First-principles data

Compound, Space group, Case, Theory, Remark, Result
DyNi(SO4)(OH)3, #62, at a temperature of 300 K, r2SCAN+U, -, frequency below which heat is carried in 100 nm grains (50%) 56 cm-1; frequency below which heat is carried in 100 nm grains (90%) 251 cm-1
Pa2ZrN3, P-3m1, (10-14) surface, RPBE, -, adsorption energy of N by RPBE -1.16 eV
MnCoIrGe, #216, -, DFT-r2SCAN, -, site moments (Mn) 3.48 μB; site moments (Co) 1.48 μB; site moments (Ir) 0.19 μB
Tl3YU2Te6, #12, -, r2SCAN+rVV10 shifted to the HSE06 gap, -, refractive index at 589 nm (at 37° from b) 2.69; refractive index at 589 nm (at 38° from a) 2.92; refractive index at 589 nm (nearly perpendicular to the ab plane) 3.27
TeAsF, #156, -, rVV10, doubtful: it relaxed to a cell whose proportions differ from the given one's by over 8%, lowest optical phonon at the zone centre (negative if imaginary) 64.52 cm⁻¹
Na2ErScTe4, P2/m, -, r2SCAN+rVV10, -, nearest neighbours (Sc–Te) 2.96 Å; nearest neighbours (Er–Te) 3.03 Å; nearest neighbours (Na–Te) 3.16 Å
PuNi5, #191, -, DFT-r2SCAN, -, calculated band gap with spin-orbit coupling 0.00 eV
BaCu2P4, #70, -, HSE12s, -, density of states within about 0.4 eV of the Fermi level 0.070 states/eV per atom